Simulation summary

C13H17NO4 (#2) by HSE06 hybrid DFT → calculated E_g (direct) 5.40 eV, calculated SOC-corrected band gap 5.33 eV
ordered Cd0.6Zn0.4S0.2Te0.8 (#8), -3.6% (010) biaxial strain, out-of-plane dimension fixed by r2SCAN meta-GGA → minimum optical phonon frequency ω_min at the Γ point (imaginary modes negative) 25.95 1/cm
amorphous Ta2O5 on top of GaSb by r2SCAN meta-GGA (remark: a learned potential made the glass; this method failed its lab check) → insulator density 6.855 g/cm³, high-frequency dielectric constant of the insulator 3.909
Ti8PtCu3 (#123) by r2SCAN meta-GGA → number of electrons in occupied 3d states per Ti atom 2.9, occupied Ti 3d band center relative to the Fermi level -1.46 eV, number of electrons in occupied 5d states per Pt atom 8.9, occupied Pt 5d band center relative to the Fermi level -4.12 eV, number of electrons in occupied 3d states per Cu atom 9.7, occupied Cu 3d band center relative to the Fermi level -3.53 eV
CuMg4O5 (C2) by r2SCAN+U → V/N 9.4 Å^3/atom
ZrFe6Ga6 (Immm) by r2SCAN meta-GGA → site-resolved magnetic moment (Zr) -0.16 μB
ordered Si0.5Ge0.375Sn0.125 (#38), at p = 4 GPa by PET-MAD-S 1.6 (machine-learned potential) → V/N 21.7 Å^3/atom
MgCd5S2Te4 (P3m1), at 6 GPa by r2SCAN meta-GGA → calculated direct band gap 0.713 eV
EuGdSe2 (R-3m) by r2SCAN+rVV10 → ε_2 at 3 eV excluding the intraband (Drude) term 1.5, ε_2 at 5 eV excluding the intraband (Drude) term 6.1
Cu2SiGeAs2S2 (R3m), 1 + 1 superlattice by r2SCAN meta-GGA → crystallographic density D_x 4.698 g/cm³, average distance from each atom to its closest neighbor 2.249 Å, lattice constant a 3.807 Å, unit-cell parameter c 37.31 Å, average nearest-neighbor distance around Ge (CN = 4) 2.392 Å, average nearest-neighbor distance around Si (CN = 4) 2.342 Å
ε-gallium(II) selenide, Se-site Pt (site 2 of 2), 1-in-16 replacement by optB88-vdW (remark: doubtful: it includes the strain energy of another functional's geometry) → substitution energy 1.61 eV
MnPt15Cu4 (#123) by r2SCAN meta-GGA → number of electrons in occupied 3d states per Mn atom 5.5, occupied Mn 3d band center relative to the Fermi level -2.98 eV, number of electrons in occupied 5d states per Pt atom 9.0, occupied Pt 5d band center relative to the Fermi level -3.46 eV, number of electrons in occupied 3d states per Cu atom 9.7, occupied Cu 3d band center relative to the Fermi level -2.34 eV
IrHBr4 (#15) by HSE06 hybrid DFT → calculated E_g (direct) 3.13 eV, calculated SOC-corrected band gap 2.95 eV, calculated minimum vertical band gap in the presence of SOC 3.03 eV
Ag3WBr2Cl6 (C2/m) by r2SCAN+U+rVV10 → site-resolved magnetic moment (W) 1.14 μB, site-resolved magnetic moment (Br) -0.10 μB
Mn2Al3Si2 (#139) by r2SCAN meta-GGA → crystallographic density D_x 4.71 g/cm³, signed distance to the hull of all other phases (positive above) 103 meV atom⁻¹, cohesive energy (E_coh) 3.97 eV/atom, DOS(E_F) 0.32 per eV per atom
Ga2GeO5 (Pnnm), (110) surface, ending in 2 O over half a plane of Ga2Ge2O2 and O, from the bulk band edges by r2SCAN meta-GGA → E_vac − E_CBM 6.04 eV
Rb2MnS2 (Ibam), Mn and Rb on each other's sites, charge: 0 by r2SCAN+rVV10 → ΔE for site exchange of a nearby atom pair 3.07 eV
Ra3RuO6 (#12) by r2SCAN meta-GGA → crystallographic density D_x 8.16 g/cm³, signed distance to the hull of all other phases (positive above) 62 meV atom⁻¹, cohesive energy (E_coh) 4.90 eV/atom
MgF2(110)/Ba3W2O9(11-23) junction, coincidence cell 3 by r2SCAN+rVV10 → interface separation energy 0.705 J m-2, closest atomic contact across the interface 1.99 Å, interface dipole Δ 1.31 eV
TbCu2Si2 (#139) by r2SCAN meta-GGA → G-modulus 80.7 GPa, E-modulus 199 GPa, Poisson ratio 0.24, crystallographic density D_x 7.29 g/cm³, bulk modulus B 126 GPa, universal elastic anisotropy (A_U) 0.16
AgInHfS3 (#63) by r2SCAN meta-GGA → hydrostatic pressure coefficient of the energy gap -31.9 meV/GPa, calculated band gap volume deformation potential 1.50 eV, calculated change in the smallest direct energy gap per unit volumetric strain 0.61 eV, bulk modulus B 46.9 GPa
Al2WO6 (#162) by r2SCAN+U → bulk elastic modulus 271 GPa
La2Rh3As (#166) by r2SCAN meta-GGA → La 5d partial density of states at the Fermi level per eV per La atom 0.73, La 4f partial density of states at the Fermi level per eV per La atom 0.10, Rh 4d partial density of states at the Fermi level per eV per Rh atom 0.42, As 4s partial density of states at the Fermi level per eV per As atom 0.11, As 4p partial density of states at the Fermi level per eV per As atom 0.19
ScMn2Sn2 (#139) by r2SCAN meta-GGA → real part ε_1 of the complex permittivity for 633 nm light 0.72, ε_2 at 633 nm 17